Computed values

With PBEsol, we obtain for PbTiBa2O6 [Amm2] a lowest optical phonon at the zone centre (negative if imaginary) of 76.41 cm⁻¹. Calculations on SnNi9Ta2 [P4/mmm] with r2SCAN yield a mean Bader basin volume (Ta) of 12.4 Å³, a mean Bader basin volume (Ni) of 11.9 Å³ and a mean Bader basin volume (Sn) of 15.5 Å³.